DFT results

Formula, Symmetry, System, Method, Remark, Result
orthorhombic Zn₂BaAs₂, -, point defect Znᵢ, r2SCAN with HSE06 band edges, further charges may be stable, "ZPL position for hole capture by a center of charge +1 0.48 eV; E_rel (h⁺ capture at q = +1) 0.28 eV; mean phonon energy ħω for hole capture at q = +1 18 meV; HR factor S, lower limit (h⁺ capture, charge state +1) 15.7; classical activation energy for non-radiative capture of a hole by the defect with charge +1 0.03 eV"
ZnMg₃S₄, P4̄3m, point defect Va(S), r2SCAN with HSE06 band edges, -, "ZPL position for hole capture by a center of charge +1 2.16 eV; E_rel (h⁺ capture at q = +1) 1.29 eV; mean phonon energy ħω for hole capture at q = +1 25 meV; HR factor S, lower limit (h⁺ capture, charge state +1) 50.7; classical activation energy for non-radiative capture of a hole by the defect with charge +1 0.15 eV; E_em (radiative h⁺ capture, initial charge +1) 0.87 eV"